Calculated properties

formula, method, remark, vibrational entropy at 300 K [k_B per atom], zero-point energy [meV/atom]
"amorphous Si0.729B0.212C0.059:H (15 at.% H, 2.402 g/cc)", r²SCAN+rVV10, a learned potential made the glass, 1.86, 101
"amorphous Si:H (34 at.% H, 2.067 g/cc)", r²SCAN+rVV10, a learned potential made the glass, 1.90, 111
amorphous La-Zr-Mg-Hf-O (cation ratio La:Zr:Mg:Hf = 32:29:21:18), r²SCAN+rVV10, a learned potential made the glass, 2.54, 62.3
amorphous Ta-Bi-Zn-Al-O (cation ratio Ta:Bi:Zn:Al = 58:25:9:8), r²SCAN+rVV10, a learned potential made the glass, 2.65, 67.3
amorphous Al27Si9.1B7.4O30N26.6, r²SCAN+rVV10, a learned potential made the glass, 1.41, 104
amorphous Ta-Ti-Bi-O (cation ratio Ta:Ti:Bi = 50:32:18), r²SCAN+rVV10, a learned potential made the glass, 2.49, 69.2
amorphous Si52Ba30B18 oxide, r²SCAN+rVV10, a learned potential made the glass, 2.25, 93.4
"amorphous germanium-tellurium-sulfur (19 at.% Ge, 74 at.% Te and 7 at.% S)", r²SCAN+rVV10, a learned potential made the glass, 5.74, 20.8
"amorphous antimony-selenium-sulfur (5 at.% Sb, 61 at.% Se and 34 at.% S)", r²SCAN+rVV10, a learned potential made the glass, 4.94, 29.9
amorphous Bi-Pb-Al-O (cation ratio Bi:Pb:Al = 53:28:19), r²SCAN+rVV10, a learned potential made the glass, 3.43, 54.1
amorphous Al-Si-Li-O (cation ratio Al:Si:Li = 59:24:17), r²SCAN+rVV10, a learned potential made the glass, 1.67, 92.9
amorphous Al22.4Si12.2La6.1O43.9N15.4, r²SCAN+rVV10, a learned potential made the glass, 1.78, 91.1
amorphous Y-doped ZrO2 (24 cation % Y), r²SCAN+rVV10, a learned potential made the glass, 2.32, 66.3
"amorphous molybdenum-tungsten-boron-nitrogen (37 at.% Mo, 13 at.% W, 40 at.% B and 10 at.% N)", r2SCAN, a learned potential made the glass, 2.44, 68.4
amorphous Si-Al-La-Sr-O (cation ratio Si:Al:La:Sr = 50:21:17:12), r²SCAN+rVV10, a learned potential made the glass, 2.07, 88.1
"nickel-zirconium-phosphorus glass (48 at.% Ni, 27 at.% Zr and 25 at.% P)", r2SCAN, a learned potential made the glass, 3.57, 38.6